Computed values

compound & symmetry & system & theory & remark & result \\
\hline
CaNiCu & Imma & - & r2SCAN meta-GGA & - & interband ε$_2$ at 0.5 eV 51; interband ε$_2$ at 0.75 eV 72; interband ε$_2$ at 1 eV 56; interband ε$_2$ at 1.25 eV 33; interband ε$_2$ at 1.5 eV 25; interband ε$_2$ at 2 eV 15 \\
Zr$_3$Cu$_2$ & P4/mmm & - & r2SCAN meta-GGA & - & ε′(633 nm) -4.9; imaginary part of the dielectric function at 633 nm 18 \\
amorphous Al70Ta30 oxide & - & - & r2SCAN+rVV10 & a learned potential made the glass & volumetric mass density 5.151 g/cm3; tensile modulus 131.209 GPa; cation coordination number (mean) 4.940; mean bond length ⟨d⟩ 1.869 angstrom; formation energy per atom -3.137 eV/atom \\
TaRh$_2$Zn & I4/mmm & (100)-oriented surface, 10.2 Å film & r2SCAN+SOC & - & E$_{vac}$ − E$_F$ 4.67 eV \\